Calculated properties

At the DFT (r2SCAN) level, FeAsO4 [C2] shows a net magnetic moment μ of 0.00 μB per atom.